Computed values

| crystal | symmetry | method | result |
|---|---|---|---|
| VAl8 | I4/mmm | DFT-PBEsol | unit cell volume (Z = 2) 280.7 Å³; volume per atom 15.60 Å³ |
| InOCl | Pmmn, No. 59 | DFT (LDA) | unit cell volume (6 atoms) 111.4 Å³ |
| Zr6Ti4MgAg | I4/mmm, No. 139 | HISS | unit cell volume (Z = 2) 497.8 Å³ |
| Mg2ScAlO5 | P63/mmc, No. 194 | DFT-r2SCAN | unit cell volume (Z = 2) 197.8 Å³ |